First-principles data

- Ba3Sn2O7 (I4/mmm), gap: own: r2SCAN, with independent particles highest principal long-wave refractive index 2.06, energy of the single oscillator that stands for its dispersion 7.7 eV
- Ca5Ge2N6 (No. 15): r2SCAN with the gap of HSE06, with independent particles highest principal long-wave refractive index 2.24, energy of the single oscillator that stands for its dispersion 6.8 eV